We ran r2SCAN on Gd3FeAlS7 (P63) (at 300 K) and found that its median free path (heat carriers) is 12 nm, its median speed (heat carriers) is 2.4 km/s and its median lifetime (heat carriers) is 3.9 ps.
We ran r2SCAN on SrCuScS₃ (Cmcm) (for T = 600 K) and found that its median free path (heat carriers) is 6.8 nm, its median speed (heat carriers) is 2.8 km/s and its median lifetime (heat carriers) is 2.9 ps.